Simulation summary

ZrCu<sub>2</sub>Se<sub>3</sub> [C2/m], negative charge carriers (e⁻) | HSE06 + spin-orbit coupling | highest power factor over relaxation time (with a coefficient of at least 100 microvolt per K, 300 K): 6.3 ×10¹⁰ W/(m K² s)
C<sub>12</sub>H<sub>12</sub>CdN<sub>12</sub> [P-1], free holes | HSE06 + spin-orbit coupling (remark: The holes are so heavy that they may hop rather than move in bands, which the calculation assumes) | highest power factor over relaxation time (300 K): 2.5 ×10¹⁰ W/(m K² s) | highest power factor over relaxation time (600 K): 4.6 ×10¹⁰ W/(m K² s) | highest power factor over relaxation time (900 K): 5.3 ×10¹⁰ W/(m K² s)
MgBa<sub>2</sub>P<sub>2</sub> [Ibam], free holes | HSE06 + spin-orbit coupling | highest power factor over relaxation time (300 K): 11 ×10¹⁰ W/(m K² s) | highest power factor over relaxation time (600 K): 32 ×10¹⁰ W/(m K² s) | highest power factor over relaxation time (900 K): 49 ×10¹⁰ W/(m K² s)
Cu2Ga2Te3Se [C2], holes | HSE06 + spin-orbit coupling | highest power factor over relaxation time (with a coefficient of at least 100 microvolt per K, 600 K): 17 ×10¹⁰ W/(m K² s) | highest power factor over relaxation time (with a coefficient of at least 100 microvolt per K, 900 K): 38 ×10¹⁰ W/(m K² s)